Simulation summary

PET-OMat-S (machine-learned potential) run on Ag2AuI3 (space group P-3m1) finished: cell volume V (Z = 1) = 171.3 Å³
DFT (r2SCAN) run on Zr2ReIn (space group Fm-3m) finished: cell volume V (16 atoms) = 316.8 Å³
DFT (PBEsol) run on Pd4S3O (space group I-42m) finished: cell volume V (16 atoms) = 265.4 Å³
DFT (r2SCAN) run on ErMoGa5 (space group P4/mmm) finished: cell volume V (7 atoms) = 128.4 Å³
r2SCAN+rVV10 run on Ac4Te5S (space group P21/m) finished: cell volume V (20 atoms) = 714.4 Å³
PET-OMat-S (machine-learned potential) run on Ba2Cu2CoO2Se2 (space group I4/mmm) finished: cell volume V (18 atoms) = 340.4 Å³
DFT (PBEsol) run on AlSn3Cu2 (space group Fmm2) finished: cell volume V (24 atoms) = 451.1 Å³
r2SCAN+D3(BJ)-ATM run on Cs2PdF3Cl (space group Amm2) finished: cell volume V (Z = 2) = 358.5 Å³
PET-MAD-S 1.6 (machine-learned potential) run on Pt2GeBi (space group Pbcm) finished: cell volume V = 320.6 Å³, number of atoms in the cell = 16
MS-B86bl run on CaIr2BP (space group I4mm) finished: cell volume V (10 atoms) = 156.6 Å³
DFT (PBEsol) run on Na3LiAgCl3Br2 (space group Imm2) finished: cell volume V (Z = 2) = 438.3 Å³, volume per atom = 21.92 Å³
DFT (r2SCAN) run on CsAsO3 (space group Pma2) finished: cell volume V = 209.4 Å³, number of formula units Z = 2
MACE-MPA-0 (machine-learned potential) run on MnFe4Co2Pd (space group P4/mmm) finished: cell volume V = 197.4 Å³, number of atoms in the cell = 16, volume per atom = 12.33 Å³
DFT (PBEsol) run on Pb5C4Ge (space group I-4m2) finished: cell volume V (Z = 2) = 416.7 Å³, volume per atom = 20.83 Å³
DFT (r2SCAN) run on Mg2SnSe3 (space group P-3m1) finished: cell volume V = 137.6 Å³, number of atoms in the cell = 6
DFT (PBEsol) run on AuNi2In2 (space group I4mm) finished: cell volume V = 166.0 Å³, number of atoms in the cell = 10, volume per atom = 16.60 Å³